First-principles data

crystal & symmetry & functional & remark & enthalpy of formation [eV per atom] & observed \\
\hline
Ir2Sb & Fm-3m & GGA-PBE & - & 0.16 & - \\
K2PtAs2 & Cmcm & r2SCAN+rVV10 & - & -0.59 & - \\
NiCoSi2 & P4/mmm & GGA-PBEsol & - & -0.47 & - \\
Li15AgS8 & F-43m & r2SCAN+rVV10 & - & -1.42 & - \\
Zr7As4O8 & P-1 & SevenNet-l3i5 (machine-learned potential) & doubtful: it relaxed to a cell whose proportions differ from the given one's by over 8% & -2.20 & - \\
RbAg2As & P4/nmm & r²SCAN & - & -0.31 & - \\
Hf2SiO6 & I-42m & PBE0 & - & -3.17 & - \\
Al4PSb3 & R3m & DFT-LDA & doubtful: it includes the strain energy of another functional's geometry & -0.24 & - \\
Tl18VO4(PO4)5 & P3 & r2SCAN+rVV10 & - & -1.70 & - \\
Li3TiAg4 & P4/nmm & r²SCAN & - & -0.07 & - \\
HfNb3N4 & P-6m2 & DFT-LDA & - & -1.62 & - \\
CoNi2Al3 & P-3m1 & r²SCAN & - & -0.62 & - \\
Ta3Re2Ni2C3 & I4/mmm & r²SCAN & - & -0.35 & - \\
MgZnSe2 & P3m1 & SCAN & doubtful: it includes the strain energy of another functional's geometry & -1.09 & - \\
Ca2Y3H13 & C2/m & r²SCAN & - & -0.68 & - \\
HfTiN2 & P-6m2 & PET-OMAD-S (machine-learned potential) & - & -1.86 & - \\
BeP2N4 & Fd-3m & HSE & - & -0.55 & - \\
InBr & Fm-3m & HSE06+D3 & - & -0.65 & InBr (Cmcm): formation enthalpy = -175.3 kJ/mol (298.15 K) \\
In2ZrCl6 & Fm-3m & r2SCAN+rVV10 & - & -1.69 & - \\
BS2 & Cm & r2SCANh & - & -0.44 & - \\
WMoSi4 & Cmmm & vdW-DF-cx & doubtful: it includes the strain energy of another functional's geometry & -0.46 & - \\
NaAuTe & Cmcm & HSE & - & -0.61 & - \\
Li2FeF4 & P41 & r2SCAN+U & - & -2.88 & - \\
KLaTe2 & R-3m & GGA-PBEsol & - & -1.45 & - \\
rhombohedral FeF3 & R-3c & HSE & - & -2.69 & formation enthalpy = -1042 kJ/mol (trigonal) \\
MgNi4ZnP2 & Pm & r²SCAN & - & -0.38 & - \\
Ti5W4Os3Cu6 & P4mm & GGA-PBE & - & -0.26 & - \\
BaEr2O4 & Fd-3m & GGA-PBE & - & -3.31 & - \\
HfMo3N4 & P2/m & SevenNet-0 (machine-learned potential) & - & -0.72 & - \\
LiAuCl2 & R-3m & HSE06+D3 & - & -1.14 & - \\
ScC2 & P6/mmm & PET-OMAD-S (machine-learned potential) & doubtful: it relaxed to a cell whose proportions differ from the given one's by over 8% & 0.20 & - \\
LaCd3P3 & P63/mmc & r²SCAN & - & -0.68 & - \\